Ni2AgIO6 in R3, rhombohedral / DFT (PBEsol) (remark: not the ground state; doubtful: the run may have ended in a false, metastable or unconverged electronic or spin state) / magnetization M 0.40 μB per atom
Ta2NiPd9 in P4/mmm / r2SCAN meta-GGA / magnetization M 0.00 μB per atom
ZnO (zinc(II) oxide) in P63/mmc, hexagonal / r2SCAN meta-GGA / magnetization M 0.00 μB per atom; vs experiment: ZnO (P63mc): saturation moment per atom = 0.0045 μB (298 K, defect-induced magnetism, 480 nm thick film, maximum versus thickness; bulk is diamagnetic, SQUID magnetometry)
Ni4MnY2As3 in P-4m2, tetragonal / DFT-LDA / magnetization M 0.34 μB per atom